Formula & Symmetry & Theory & Shear modulus G [GPa] & Modulus of elasticity [GPa] \\
\hline
Ti$_4$MnIn$_2$Ga & Pmmm, no. 47 & DFT (r2SCAN) & 39 & 104 \\